First-principles data

r2SCAN+rVV10 predicts that BL MgAl₂Te₄ has a normal stiffness of 31.5 GPa/nm, a shear stiffness of 8.5 GPa/nm and a gap between the layers' outermost nuclei of 3.576 Å.

r2SCAN+rVV10 predicts that BL Nb₃IrS₈ has a normal stiffness of 68.3 GPa/nm, a shear stiffness of 24.4 GPa/nm and a gap between the layers' outermost nuclei of 2.63 Å.

r2SCAN+rVV10 gives BL CdI₂ (remark: this method failed a lab check: normal stiffness) a normal stiffness of 32.4 GPa/nm.

r2SCAN+rVV10 predicts that bilayer Ti2AsTe2 has a normal stiffness of 49.0 GPa/nm, a shear stiffness of 17.6 GPa/nm and a gap between the layers' outermost nuclei of 3.352 Å.